Simulation summary

Calculations on Sc2Pd5Ge (Pbam) with DFT-r2SCAN yield a volume of the unit cell of 253.9 Å³ and a number of atoms in the cell of 16.